Computed values

Compound, Space group, Functional, Result
La5In4Al, P4/mmm, r2SCAN, 11 component of the elastic stiffness tensor in Voigt notation 64.4 GPa; 12 component of the elastic stiffness tensor in Voigt notation 43.1 GPa; 13 component of the elastic stiffness tensor in Voigt notation 46.7 GPa; 33 component of the elastic stiffness tensor in Voigt notation 62.2 GPa; 44 component of the elastic stiffness tensor in Voigt notation 41.4 GPa; 66 component of the elastic stiffness tensor in Voigt notation 43.1 GPa
BaLaAgS3, "Cmcm, #63", r²SCAN+rVV10, 11 component of the elastic stiffness tensor in Voigt notation 110 GPa; 12 component of the elastic stiffness tensor in Voigt notation 37.7 GPa; 13 component of the elastic stiffness tensor in Voigt notation 27.3 GPa; 22 component of the elastic stiffness tensor in Voigt notation 71.9 GPa; 23 component of the elastic stiffness tensor in Voigt notation 31.4 GPa; 33 component of the elastic stiffness tensor in Voigt notation 93.9 GPa
Pt5S4, P21/c, r2SCAN, 46 component of the elastic stiffness tensor in Voigt notation 0.6 GPa
ditin pyrophosphate, "P-1, #2", r²SCAN+rVV10, 45 component of the elastic stiffness tensor in Voigt notation -10.1 GPa; 46 component of the elastic stiffness tensor in Voigt notation -0.3 GPa; 56 component of the elastic stiffness tensor in Voigt notation -6.8 GPa
LaGeBi, "Cmcm, #63", r²SCAN+rVV10, 11 component of the elastic stiffness tensor in Voigt notation 122 GPa; 12 component of the elastic stiffness tensor in Voigt notation 39.4 GPa; 13 component of the elastic stiffness tensor in Voigt notation 56.5 GPa; 22 component of the elastic stiffness tensor in Voigt notation 92.7 GPa; 23 component of the elastic stiffness tensor in Voigt notation 30.7 GPa; 33 component of the elastic stiffness tensor in Voigt notation 123 GPa
La3Zn4Si2, "C2/m, #12", r2SCAN, 11 component of the elastic stiffness tensor in Voigt notation 123 GPa; 12 component of the elastic stiffness tensor in Voigt notation 46.7 GPa; 13 component of the elastic stiffness tensor in Voigt notation 31.5 GPa; 22 component of the elastic stiffness tensor in Voigt notation 132 GPa; 23 component of the elastic stiffness tensor in Voigt notation 53.8 GPa; 33 component of the elastic stiffness tensor in Voigt notation 129 GPa
TiPd5, "Cmmm, #65", r2SCAN, 44 component of the elastic stiffness tensor in Voigt notation 96.5 GPa; 55 component of the elastic stiffness tensor in Voigt notation 99.0 GPa; 66 component of the elastic stiffness tensor in Voigt notation 101 GPa
Cu2GaAlS4, "I-42m, #121", r2SCAN, 11 component of the elastic stiffness tensor in Voigt notation 121 GPa; 12 component of the elastic stiffness tensor in Voigt notation 76.9 GPa; 13 component of the elastic stiffness tensor in Voigt notation 71.1 GPa; 33 component of the elastic stiffness tensor in Voigt notation 118 GPa; 44 component of the elastic stiffness tensor in Voigt notation 51.4 GPa; 66 component of the elastic stiffness tensor in Voigt notation 55.8 GPa
GaCrF3, "P-1, #2", r²SCAN+U+rVV10, 44 component of the elastic stiffness tensor in Voigt notation 6.3 GPa; 55 component of the elastic stiffness tensor in Voigt notation 16.4 GPa; 66 component of the elastic stiffness tensor in Voigt notation 20.9 GPa; 14 component of the elastic stiffness tensor in Voigt notation -2.5 GPa; 15 component of the elastic stiffness tensor in Voigt notation -7.0 GPa; 16 component of the elastic stiffness tensor in Voigt notation -5.8 GPa
C8H10CoN4O6S2, "P-1, #2", r²SCAN+rVV10, 45 component of the elastic stiffness tensor in Voigt notation -2.8 GPa; 46 component of the elastic stiffness tensor in Voigt notation 3.0 GPa; 56 component of the elastic stiffness tensor in Voigt notation 2.4 GPa
MgIr, "C2/m, #12", r2SCAN, 46 component of the elastic stiffness tensor in Voigt notation 27.9 GPa
FeGaAl, Pmmm, r2SCAN, 11 component of the elastic stiffness tensor in Voigt notation 331 GPa; 12 component of the elastic stiffness tensor in Voigt notation 56.9 GPa; 13 component of the elastic stiffness tensor in Voigt notation 31.2 GPa; 22 component of the elastic stiffness tensor in Voigt notation 258 GPa; 23 component of the elastic stiffness tensor in Voigt notation -0.8 GPa; 33 component of the elastic stiffness tensor in Voigt notation 253 GPa